Simulation summary

## tin (No. 87)
r²SCAN results
plasma frequency: 7.67 eV
root-mean-square Fermi velocity: 11.3 ×10⁵ m/s
ρλ: 10.3 ×10⁻¹⁶ Ω m²
min. plasma freq.: 7.41 eV
maximum Drude plasma frequency: 7.80 eV
ρ × λ (best axis): 10.2 ×10⁻¹⁶ Ω m²

## Ti4InC2 (No. 166)
r²SCAN results
plasma frequency: 3.50 eV
root-mean-square Fermi velocity: 3.82 ×10⁵ m/s
ρλ: 17.2 ×10⁻¹⁶ Ω m²
min. plasma freq.: 2.33 eV
maximum Drude plasma frequency: 3.95 eV
ρ × λ (best axis): 13.6 ×10⁻¹⁶ Ω m²

## SrInSn4 (No. 216)
r²SCAN results
plasma frequency: 4.22 eV
root-mean-square Fermi velocity: 6.35 ×10⁵ m/s
ρλ: 20.1 ×10⁻¹⁶ Ω m²

## MgTi4Se8 (No. 12)
r²SCAN results
plasma frequency: 1.69 eV
root-mean-square Fermi velocity: 2.17 ×10⁵ m/s
ρλ: 41.0 ×10⁻¹⁶ Ω m²
min. plasma freq.: 0.61 eV
maximum Drude plasma frequency: 2.16 eV
ρ × λ (best axis): 26.6 ×10⁻¹⁶ Ω m²

## AgAu3Zn6 (P21/m)
r²SCAN results
plasma frequency: 7.32 eV
root-mean-square Fermi velocity: 11.2 ×10⁵ m/s
ρλ: 10.8 ×10⁻¹⁶ Ω m²
min. plasma freq.: 6.65 eV
maximum Drude plasma frequency: 8.15 eV
ρ × λ (best axis): 9.04 ×10⁻¹⁶ Ω m²

## Fe5Pd (Cmmm)
r²SCAN results
plasma frequency: 6.39 eV
root-mean-square Fermi velocity: 5.91 ×10⁵ m/s
ρλ: 9.44 ×10⁻¹⁶ Ω m²
min. plasma freq.: 6.21 eV
maximum Drude plasma frequency: 6.59 eV
ρ × λ (best axis): 7.92 ×10⁻¹⁶ Ω m²

## CaNiRhGa2 (No. 119)
r²SCAN results
plasma frequency: 4.65 eV
root-mean-square Fermi velocity: 6.06 ×10⁵ m/s
ρλ: 14.4 ×10⁻¹⁶ Ω m²
min. plasma freq.: 4.28 eV
maximum Drude plasma frequency: 5.33 eV
ρ × λ (best axis): 11.8 ×10⁻¹⁶ Ω m²

## Hf5Al11 (No. 99)
r²SCAN results
plasma frequency: 3.54 eV
root-mean-square Fermi velocity: 5.10 ×10⁵ m/s
ρλ: 21.1 ×10⁻¹⁶ Ω m²
min. plasma freq.: 1.97 eV
maximum Drude plasma frequency: 4.11 eV
ρ × λ (best axis): 15.8 ×10⁻¹⁶ Ω m²

## Nb2CrFe (No. 225)
r²SCAN results
plasma frequency: 3.93 eV
root-mean-square Fermi velocity: 4.31 ×10⁵ m/s
ρλ: 15.5 ×10⁻¹⁶ Ω m²

## gupeiite (triiron silicide)
r²SCAN results
plasma frequency: 6.29 eV
root-mean-square Fermi velocity: 4.94 ×10⁵ m/s
ρλ: 7.02 ×10⁻¹⁶ Ω m²
degree of transport spin polarisation: 53 %

## CaCoC (P-1)
r²SCAN results
plasma frequency: 2.50 eV
root-mean-square Fermi velocity: 2.62 ×10⁵ m/s
ρλ: 23.8 ×10⁻¹⁶ Ω m²
min. plasma freq.: 1.12 eV
maximum Drude plasma frequency: 3.98 eV
ρ × λ (best axis): 10.6 ×10⁻¹⁶ Ω m²

## TaNb14Sn (P4/mmm)
r²SCAN results
plasma frequency: 5.21 eV
root-mean-square Fermi velocity: 4.01 ×10⁵ m/s
ρλ: 7.84 ×10⁻¹⁶ Ω m²
min. plasma freq.: 5.21 eV
maximum Drude plasma frequency: 5.22 eV
ρ × λ (best axis): 7.66 ×10⁻¹⁶ Ω m²

## Zr6Pd7Al16 (No. 225)
r²SCAN results
plasma frequency: 2.70 eV
root-mean-square Fermi velocity: 4.20 ×10⁵ m/s
ρλ: 31.8 ×10⁻¹⁶ Ω m²

## Ca8Pd2Zn (No. 8)
r²SCAN results
plasma frequency: 2.32 eV
root-mean-square Fermi velocity: 3.02 ×10⁵ m/s
ρλ: 30.1 ×10⁻¹⁶ Ω m²
min. plasma freq.: 2.16 eV
maximum Drude plasma frequency: 2.48 eV
ρ × λ (best axis): 26.9 ×10⁻¹⁶ Ω m²

## TmRu2Si2 (No. 139)
r²SCAN results
plasma frequency: 4.74 eV
root-mean-square Fermi velocity: 5.81 ×10⁵ m/s
ρλ: 13.2 ×10⁻¹⁶ Ω m²
min. plasma freq.: 4.32 eV
maximum Drude plasma frequency: 5.48 eV
ρ × λ (best axis): 9.91 ×10⁻¹⁶ Ω m²

## Fe2Pt9Au (No. 123)
r²SCAN results
plasma frequency: 5.12 eV
root-mean-square Fermi velocity: 4.61 ×10⁵ m/s
ρλ: 10.1 ×10⁻¹⁶ Ω m²
min. plasma freq.: 4.47 eV
maximum Drude plasma frequency: 5.42 eV
ρ × λ (best axis): 8.97 ×10⁻¹⁶ Ω m²